DFT results

According to r2SCAN+U+rVV10, Y₃WO₇ (Cmcm, no. 63) (remark: the magnetic order is undecided) has a net moment of 1.00 μB/formula unit.
At the r2SCAN+rVV10 level, CsKCu₂O₂ (Amm2, no. 38) shows a magnetic moment of 0.00 μB/formula unit.
At the rev-vdW-DF2 level, LiCaN (P4/nmm, no. 129) shows a total magnetic moment of 0.00 μB per formula unit.
According to r2SCAN, sodium orthophosphate (Pmn2₁, no. 31) has a total spin moment of 0.00 μB/formula unit.
According to r2SCAN, Pt2TiGe (Pmm2) has a total spin moment of 0.00 μB/formula unit.
According to PBE, UNiSb (F-43m) has a net moment of 0.00 μB/formula unit.
According to PBEsol, MgVRh₂ (Fm-3m, no. 225) (remark: other calculations of this phase find no net moment) has a total spin moment of 0.59 μB/formula unit.
At the PBEsol level, vasilite (Pd₁₆S₇) shows a net magnetic moment of 0.00 μB per formula unit.
According to r2SCAN, CaNdSc4O8 (P21/c) (remark: 4f moments left out) has a magnetic moment per formula unit of 0.00 μB.
At the r2SCAN+rVV10 level, Ti₃PdPt₂Ge₃ (P3m1, no. 156) shows a total magnetic moment of 0.00 μB per formula unit.
According to HSE06, pyrite-type silicon diphosphide (Pa-3, no. 205) has a magnetic moment of 0.00 μB per formula unit.
According to PBE, Y₂Hf₃Zr₂O₁₃ (P1, no. 1) has a net moment of 0.00 μB/formula unit.
At the r2SCAN level, SrSnTe2 (Pm) shows a total magnetic moment of 0.00 μB per formula unit.
According to HSEsol, lithium aluminum disulfide (Pmc2₁, no. 26) has a total spin moment of 0.00 μB/formula unit.
At the r2SCAN+rVV10 level, Mg₅Bi₂Se₂ (I-42d, no. 122) shows a net moment of 0.00 μB/formula unit.
According to PBEsol, TaCo3 (Pmmn) (remark: another spin order may be lower) has a total magnetic moment of 1.55 μB per formula unit.
At the r2SCAN+U+rVV10 level, Pb₂WF₈ (P-1, no. 2) shows a total magnetic moment per formula unit of 0.00 μB.
At the PBEsol level, Lu₂MoN₂O₂ (P-6m2, no. 187) (remark: another spin order may be lower) shows a net magnetic moment of 0.63 μB/formula unit.
At the PBE0 level, Ba₃₁O₃₀(OH)Br (P1, no. 1) shows a magnetic moment of 0.00 μB/formula unit.
At the r2SCAN+U+rVV10 level, cesium hexachlorotungstate(V) (C2/c, no. 15) (remark: the magnetic order is undecided) shows a magnetic moment of 0.00 μB/formula unit.
At the r2SCAN+rVV10 level, K2SeI6 (I4/m) shows a total spin moment per formula unit of 0.00 μB.
According to PBEsol, ReCo₂Si (Fm-3m, no. 225) (remark: another spin order may be lower) has a net magnetic moment of 2.65 μB/formula unit.
At the PBE level, ScIrSi₂ (Pnma, no. 62) shows a magnetic moment of 0.00 μB/formula unit.
According to r2SCAN, Sc3NiN (Cmcm) has a net magnetic moment of 0.51 μB/formula unit.
According to r2SCAN, Hf₂NbP₂N (R3m, no. 160) has a net magnetic moment of 0.00 μB/formula unit.
At the r2SCAN level, RaNd₂BeO₅ (I4/mcm, no. 140) (remark: 4f moments left out) shows a magnetic moment per formula unit of 0.00 μB.
At the r2SCAN level, BaZn₈S₉ (P-4m2, no. 115) shows a net magnetic moment of 0.00 μB/formula unit.
At the r2SCAN level, Y2Pt2O7 (Fd-3m) shows a total magnetic moment of 0.00 μB per formula unit.
At the PBE level, Y₂Fe₁₇C₃ (R-3m, no. 166) shows a net magnetic moment of 34.28 μB per formula unit.
At the r2SCAN level, Mn₃CoB₂ (Fmm2, no. 42) (remark: another spin order may be lower) shows a magnetic moment per formula unit of 7.82 μB.
According to r2SCAN+rVV10, CsAgCdS₂ (Cccm, no. 66) has a magnetic moment per formula unit of 0.00 μB.
According to HSE06, YAuS₂ (R-3m, no. 166) has a net moment of 0.00 μB/formula unit.